Simulation summary

Task: estimate the DFT-r2SCAN result for Cs$_2$H$_6$TeO$_6$Cl$_2$ in #14.
Answer: stiffness matrix element C$_{11}$ 28.7 GPa, stiffness matrix element C$_{12}$ 14.3 GPa, stiffness matrix element C$_{13}$ 12.9 GPa, stiffness matrix element C$_{22}$ 35.8 GPa, stiffness matrix element C$_{23}$ 10.2 GPa and stiffness matrix element C$_{33}$ 31.6 GPa